First-principles data

* β-Ga$_{1.5}$Al$_{0.5}$O$_3$/β-Al$_{1.5}$In$_{0.25}$Ga$_{0.25}$O$_3$ heterostructure, strained to β-Ga$_2$O$_3$ (010): a dielectric-dependent hybrid + SOC (remark: this method failed a lab check: barrier for holes) valence band offset of β-Ga1.5Al0.5O3 with respect to β-Al1.5In0.25Ga0.25O3 0.280 eV
* Ga$_{0.0625}$Al$_{0.9375}$N/Ga$_{0.9375}$Al$_{0.0625}$N heterostructure, strained to GaN (0001): HSE06 + SOC (remark: this method failed a lab check: barrier for holes) valence band offset of Ga0.0625Al0.9375N with respect to Ga0.9375Al0.0625N -0.432 eV
* LaAl0.75Sc0.25O3/LaAl0.5Sc0.5O3 on LaAl0.5Sc0.5O3(001): a dielectric-dependent hybrid + SOC valence band offset of LaAl$_{0.75}$Sc$_{0.25}$O$_3$ with respect to LaAl$_{0.5}$Sc$_{0.5}$O$_3$ 0.057 eV, theoretical E$_g$(LaAl$_{0.75}$Sc$_{0.25}$O$_3$) 6.084 eV, theoretical E$_g$(LaAl$_{0.5}$Sc$_{0.5}$O$_3$) 6.399 eV
* KSb0.5Ta0.5O3/La0.5Y0.5Al0.25In0.75O3 heterostructure, strained to KSb0.5Ta0.5O3 (001): a dielectric-dependent hybrid + SOC valence band offset of KSb0.5Ta0.5O3 with respect to La0.5Y0.5Al0.25In0.75O3 -0.405 eV, theoretical E$_g$(KSb0.5Ta0.5O3) 5.050 eV, theoretical E$_g$(La$_{0.5}$Y$_{0.5}$Al$_{0.25}$In$_{0.75}$O$_3$) 5.297 eV
* AlAs0.75P0.25/MgS on Ge(110): HSE06 + SOC valence band offset of AlAs$_{0.75}$P$_{0.25}$ with respect to MgS 2.255 eV, theoretical E$_g$(AlAs$_{0.75}$P$_{0.25}$) 1.983 eV, theoretical E$_g$(MgS) 4.534 eV
* Ge/In0.5Al0.5As0.125P0.875 on Ge(110): HSE06 + SOC valence band offset of Ge with respect to In$_{0.5}$Al$_{0.5}$As$_{0.125}$P$_{0.875}$ 1.189 eV, theoretical E$_g$(Ge) 0.716 eV, theoretical E$_g$(In$_{0.5}$Al$_{0.5}$As$_{0.125}$P$_{0.875}$) 2.061 eV
* In$_{0.5}$Al$_{0.0625}$Ga$_{0.4375}$As/In$_{0.3125}$Al$_{0.6875}$As$_{0.875}$P$_{0.125}$ heterostructure, strained to InP (001): HSE06 + SOC valence band offset of In$_{0.5}$Al$_{0.0625}$Ga$_{0.4375}$As with respect to In$_{0.3125}$Al$_{0.6875}$As$_{0.875}$P$_{0.125}$ 0.271 eV, theoretical E$_g$(In$_{0.5}$Al$_{0.0625}$Ga$_{0.4375}$As) 0.742 eV
* MgSe$_{0.0625}$S$_{0.9375}$/Al$_{0.5625}$In$_{0.4375}$P heterostructure, strained to GaAs (110): HSE06 + SOC valence band offset of MgSe0.0625S0.9375 with respect to Al0.5625In0.4375P -1.785 eV, theoretical E$_g$(MgSe0.0625S0.9375) 4.340 eV, theoretical E$_g$(Al0.5625In0.4375P) 2.196 eV